Computed values

We ran AMSET (on r2SCAN's bands) on Na3GaAs2 (Ibam) (light: sun, lifetime: 1, gap: HSE06, bands: semilocal) and found that its mobility of electrons in the cell is 25.7 cm²/(V s) and its mobility of holes in the cell is 7.2 cm²/(V s).